Computed values

Formula  Space group  Method  Entropy of lattice vibrations at 50 K [J/(mol K)]  Entropy of lattice vibrations at 100 K [J/(mol K)]  Entropy of lattice vibrations at 200 K [J/(mol K)]  Entropy of lattice vibrations at 298 K [J/(mol K)]  Entropy of lattice vibrations at 600 K [J/(mol K)]  Entropy of lattice vibrations at 1000 K [J/(mol K)]
Hg2BeTe3  Cmc21  r2SCAN+rVV10  64.8  129.0  212.4  267.0  367.8  443.4